{"compound": "ScIn₃Ga₄O₁₂ (scandium indium gallium oxide)", "space_group": "C2/m, #12", "method": "PBEsol", "volume of the conventional unit cell [Å³]": 456.5, "number of atoms in the cell": 40, "volume per atom [Å³]": 11.41}
{"compound": "Sc₄AgNi₂Li intermetallic", "space_group": "R-3m, #166", "method": "PBEsol", "cell volume V (hexagonal axes, Z = 3) [Å³]": 408.2}
{"compound": "Tl₄InI₅ (thallium indium iodide)", "space_group": "Immm, #71", "method": "r2SCAN", "cell volume [Å³]": 871.4, "number of atoms in the cell": 20, "volume per atom [Å³]": 43.57}
{"compound": "Tm₉Ni₇Zn₁₂In₂ intermetallic", "space_group": "Fm-3m, #225", "method": "PBE", "unit-cell volume (120 atoms) [Å³]": 2263}
{"compound": "Rb₂B₂S₃O₁₃", "space_group": "C2, #5", "method": "r2SCAN", "conventional cell volume [Å³]": 552.8, "number of atoms in the cell": 40}
{"compound": "NaLi₃N₁₂ (sodium lithium nitride)", "space_group": "C2/m, #12", "method": "r2SCAN", "cell volume V [Å³]": 363.2, "number of formula units Z": 2}
{"compound": "mu-phase Fe₆Ta₇", "method": "PET-OMat-S (machine-learned potential)", "conventional cell volume (hexagonal axes, 39 atoms) [Å³]": 568.8}
{"compound": "SrAuGa intermetallic", "space_group": "Pnma, #62", "method": "SevenNet-l3i5 (machine-learned potential)", "conventional cell volume [Å³]": 294.4, "number of formula units Z": 4}
{"compound": "SrLuCuSe₃ (strontium lutetium copper selenide)", "space_group": "Cmcm, #63", "method": "r2SCAN", "unit-cell volume (24 atoms) [Å³]": 570.5}
{"compound": "PbClBr", "space_group": "P4/nmm", "method": "LDA", "volume of the unit cell [Å³]": 171.7, "number of formula units Z": 2}
{"compound": "La₂PtSi₃ (lanthanum platinum silicide)", "space_group": "C2, #5", "method": "OFR2", "volume of the conventional unit cell (12 atoms) [Å³]": 256.7}
{"compound": "TiAgAl intermetallic", "space_group": "P6₃/mmc, #194", "method": "PBEsol", "cell volume (Z = 2) [Å³]": 96.86}
{"compound": "Zr₅Sb₃S", "space_group": "P6₃/mcm, #193", "method": "r2SCAN", "cell volume (Z = 2) [Å³]": 377.6}
{"compound": "Hf₂ZrC₃ (hafnium zirconium carbide)", "space_group": "Cmcm, #63", "method": "PBE", "cell volume [Å³]": 306.0, "number of formula units Z": 4}
{"compound": "ideal β-cristobalite GeO₂", "method": "LDA", "remark": "doubtful", "unit cell volume (Z = 8) [Å³]": 491.6, "volume per atom [Å³]": 20.49}
{"compound": "BaZrO3", "space_group": "R-3", "method": "r2SCAN+rVV10", "conventional cell volume (hexagonal axes) [Å³]": 485.7, "number of formula units Z": 6, "volume per atom [Å³]": 16.19}
{"compound": "BeLiBN₂", "space_group": "P2/m, #10", "method": "r2SCAN", "unit-cell volume (10 atoms) [Å³]": 72.00}
{"compound": "MnFe2Al3", "space_group": "P4/mmm", "method": "PET-OMat-S (machine-learned potential)", "unit-cell volume (Z = 1) [Å³]": 73.11}
{"compound": "Ni₁₀AlGaAs₂ (nickel aluminum gallium arsenide)", "space_group": "I4/mmm, #139", "method": "r2SCAN", "unit cell volume [Å³]": 332.5, "number of atoms in the cell": 28}
{"compound": "cubanite (Fe₂CuS₃)", "method": "revPBE+D3", "remark": "D3 may have made this false; it relaxed far from the starting structure", "volume of the unit cell [Å³]": 375.4, "number of atoms in the cell": 24, "volume per atom [Å³]": 15.64}
{"compound": "MoSi2-type Al₂Fe", "space_group": "I4/mmm, #139", "method": "PET-OMAD-S (machine-learned potential)", "volume of the unit cell (6 atoms) [Å³]": 74.66, "volume per atom [Å³]": 12.44}
{"compound": "brannerite-type V₂MgO₆", "space_group": "C2/m, #12", "method": "r2SCAN+D4", "volume of the conventional unit cell [Å³]": 198.0, "number of atoms in the cell": 18, "volume per atom [Å³]": 11.00}
{"compound": "Lu₂S₃ (lutetium sulfide)", "space_group": "Pnma, #62", "method": "MACE-MPA-0+D3(BJ) (machine-learned potential)", "cell volume V (Z = 4) [Å³]": 392.9, "volume per atom [Å³]": 19.64}
{"compound": "RbKNaTlF6", "space_group": "P-1", "method": "r2SCAN", "unit cell volume (Z = 2) [Å³]": 359.0}